Computed values

When S2SrY (R-3m, no. 166) is calculated with r²SCAN, the reflectance at 450 nm is 5 %, the reflectance at 550 nm is 10 %, the reflectance at 633 nm is 52 % and the reflectance at 650 nm is 57 %.

We ran r2SCAN+rVV10 on V(110)/SiC(110) (zinc blende structure) (remark: this method failed its lab check) and found that its interface separation energy is 4.57 J m-2, its metal–substrate work of adhesion W_a (not exceeding 2σ_metal) is 4.57 J m-2 and its Young's contact angle is 56 °.